Computed values

MgTe in P42/mnm, No. 136, at 2 GPa by DFT (PBEsol) (remark: without LO-TO splitting) -> highest phonon wavenumber at q = 0 (without LO–TO splitting) 283 cm^-1
CdGeP2 chalcopyrite by optB88-vdW (remark: without LO-TO splitting) -> highest phonon wavenumber at q = 0 (without LO–TO splitting) 353 cm^-1
MnTaO4 in C2/m, No. 12 by r2SCAN+U (remark: without LO-TO splitting) -> highest phonon wavenumber at q = 0 (without LO–TO splitting) 895 cm^-1
RbNdS2 in R-3m, No. 166 by r2SCAN+rVV10 (remark: without LO-TO splitting) -> highest phonon wavenumber at q = 0 (without LO–TO splitting) 263 cm^-1
In2MoO6 in I-42m, No. 121 by DFT (PBEsol) (remark: without LO-TO splitting) -> highest phonon wavenumber at q = 0 (without LO–TO splitting) 946 cm^-1
NbPtAl2 in P4/mmm, No. 123, +1.5% uniaxial strain along [001], other dimensions held by SevenNet-l3i5 (machine-learned potential) (remark: without LO-TO splitting) -> highest phonon wavenumber at q = 0 (without LO–TO splitting) 348 cm^-1
SnSi11 in P-4m2, No. 115 by GFN1-xTB (tight binding) (remark: without LO-TO splitting) -> highest phonon wavenumber at q = 0 (without LO–TO splitting) 458 cm^-1
In6NP4As in P3m1, No. 156, at 1 GPa by optPBE-vdW (remark: without LO-TO splitting) -> highest phonon wavenumber at q = 0 (without LO–TO splitting) 467 cm^-1
CdPbF6 in R-3, -1.5% biaxial strain in the (0001) plane by DFT (r2SCAN) (remark: without LO-TO splitting) -> highest phonon wavenumber at q = 0 (without LO–TO splitting) 540 cm^-1
Ti2OF5 in P3221 by r2SCAN+U (remark: has imaginary modes; without LO-TO splitting) -> highest phonon wavenumber at q = 0 (without LO–TO splitting) 646 cm^-1
Al2Ti4O11 in P-1, No. 2 by r2SCAN+D3(BJ) (remark: without LO-TO splitting) -> highest phonon wavenumber at q = 0 (without LO–TO splitting) 982 cm^-1
TiSi2-type TiGe2, -2% biaxial strain in the (100) plane by PET-OMat-S (machine-learned potential) (remark: without LO-TO splitting) -> highest phonon wavenumber at q = 0 (without LO–TO splitting) 321 cm^-1
SrB2S4 in R-3, No. 148 by DFT (r2SCAN) (remark: without LO-TO splitting) -> highest phonon wavenumber at q = 0 (without LO–TO splitting) 948 cm^-1
SnHfSi2O8 in P2/m by DFT (PBEsol) (remark: without LO-TO splitting) -> highest phonon wavenumber at q = 0 (without LO–TO splitting) 890 cm^-1
CrRu5 in Cm, No. 8 by DFT (PBEsol) (remark: without LO-TO splitting) -> highest phonon wavenumber at q = 0 (without LO–TO splitting) 289 cm^-1
TaZnAl2 in P4/mmm, No. 123 by DFT (PBEsol) (remark: without LO-TO splitting) -> highest phonon wavenumber at q = 0 (without LO–TO splitting) 341 cm^-1
ordered VW0.5Mo0.5 in Fm-3m, No. 225 by DFT (PBEsol) (remark: without LO-TO splitting) -> highest phonon wavenumber at q = 0 (without LO–TO splitting) 295 cm^-1
CaI2 in P-3m1, No. 164 by r2SCAN+rVV10 (remark: without LO-TO splitting) -> highest phonon wavenumber at q = 0 (without LO–TO splitting) 208 cm^-1
cubic pyrochlore Sc2Ge2O7 by DFT (r2SCAN) (remark: has imaginary modes; without LO-TO splitting) -> highest phonon wavenumber at q = 0 (without LO–TO splitting) 841 cm^-1
ZrNbRe2 in P4/mmm, +3.38% shear strain between [100] and [001] by hybrid DFT (HSE06) (remark: without LO-TO splitting) -> highest phonon wavenumber at q = 0 (without LO–TO splitting) 293 cm^-1
Zr2BTe in P63/mmc, No. 194 by PET-MAD-S 1.6 (machine-learned potential) (remark: without LO-TO splitting) -> highest phonon wavenumber at q = 0 (without LO–TO splitting) 520 cm^-1
ZnMo2O4 in Fd-3m, No. 227 by r2SCAN+U (remark: without LO-TO splitting) -> highest phonon wavenumber at q = 0 (without LO–TO splitting) 624 cm^-1
YPt2NiB in P4/mmm, No. 123 by DFT (r2SCAN) (remark: without LO-TO splitting) -> highest phonon wavenumber at q = 0 (without LO–TO splitting) 495 cm^-1
Fr2AsOCl4F in I4mm, No. 107, -2.4% uniaxial strain along [001] by PET-MAD-S 1.6 (machine-learned potential) (remark: without LO-TO splitting) -> highest phonon wavenumber at q = 0 (without LO–TO splitting) 826 cm^-1